formula, space group, system, method, formation energy [eV]
Sc3Fe2Si3, "Cmcm, orthorhombic", "neutral missing silicon atom (v_Si), 8f (0, 0.11, 0.04), under silicon-rich growth conditions", r2SCAN, 3.3